Calculated properties

compound	space group	system	method	remark	result	expt.
Pb2OF2	No. 137	-	a calculation of effective masses (r2SCAN on HSE06's structure, without spin-orbit coupling)	-	electron DOS mass 0.58 mₑ; hole density-of-states effective mass 9.93 mₑ; average effective mass of holes 5.90 mₑ; smallest vertical gap to the next band up among states near the conduction band edge 0.60 eV; electron effective mass in the lightest direction 0.54 mₑ; electron effective mass in the heaviest direction 0.72 mₑ	-
Ni81Zn19 glass	-	-	r²SCAN	a learned potential made the glass	density (d) 8.873 g/cm^3; ⟨CN⟩ 12.133; mean bond distance 2.496 Å; formation energy E_f 0.047 eV atom⁻¹	-
NbV2Pt9	No. 123	-	r²SCAN	-	V quadrupolar asymmetry parameter ηQ 0.00; magnitude of the V quadrupole coupling constant 0.225 MHz; highest V NQR frequency 0.048 MHz	-
Ba4Mn2Ti2O11	No. 131	-	r²SCAN	-	theoretical density 6.11 g/cm^3; ΔE vs. competing phases 52 meV atom⁻¹; E_coh 5.88 eV atom⁻¹	-
La2OsRhSi4	No. 38	ε_[100] = +2%, uniaxial	PBEsol	-	density of states N(E) averaged over approximately EF ± 0.2 eV 0.463 states/eV per atom; strain energy 3.973 meV atom⁻¹; axial stress under uniaxial loading (tensile positive) 3.252 GPa	-
SnSi5	No. 13	-	PBEsol	-	formation energy from the elements 0.1 eV atom⁻¹	-
NiVO4	No. 74	(001) biaxial strain, ε = -2.4%	r²SCAN	-	lattice parameter along the a axis 5.563 Å; lattice parameter b 5.973 Å; unit-cell edge length c 6.816 Å; theoretical density 5.092 g/cm^3; ⟨dNN⟩ 1.758 Å; shortest Ni–neighbor distance in the first coordination shell 1.828 Å	-
inverse spinel CuFe2O4	No. 74	-	r2SCANh	-	formation energy from the elements -1.5 eV atom⁻¹	CuFe2O4 (tetragonal, I41/amd): formation enthalpy = -969 kJ/mol (298 K)
ScInTe3	No. 160	temperature: 600, bands: hse06, carriers: electrons, doping: 19	strained cells' stresses (r2SCAN+rVV10)	-	input longitudinal modulus for the AMSET calculation 53 GPa	-
C4H10CuIN2	No. 12	-	r2SCAN+rVV10	-	electron effective mass parallel to the layers 0.84 mₑ; n-type DOS effective mass 0.71 mₑ; conduction-band effective DOS at 300 K 1.5e+19 per cm³; energy separation between the two lowest conduction bands 1.08 eV; hole effective mass mp* 3.1 mₑ; hole effective mass parallel to the layers 2.1 mₑ	-
Cu2Si	C2/m	-	r²SCAN	-	plasma frequency 6.27 eV; vF,rms 8.40 ×10⁵ m/s; electrical resistivity times electron MFP 11.2 ×10⁻¹⁶ Ω m²; minimum plasma frequency 5.51 eV; largest principal plasma frequency 6.84 eV; product of resistivity and electron mean free path along the most favourable axis 10.2 ×10⁻¹⁶ Ω m²	-
CsInI2	No. 166	-	r2SCAN+rVV10	-	magnetic moment per atom 0.0 μB per atom	-
SrMnSbO6	No. 149	-	r2SCAN+U	-	magnitude of the Mn spin magnetic moment with spin-orbit coupling 2.47 μ_B; total spin magnetic moment with spin-orbit coupling 2.00 μB per formula unit	-
GeV2I6	C2/m	-	r2SCAN+U+rVV10	-	magnetisation μ0M 0.23 T	-
Hf3S	No. 63	-	r²SCAN	-	reflectance (λ = 450 nm) 50 %; reflectance (λ = 550 nm) 55 %; reflectance (λ = 633 nm) 55 %; reflectance (λ = 650 nm) 56 %	-
TiRhPtAl	No. 119	-	r²SCAN	-	bulk elastic modulus 215 GPa	-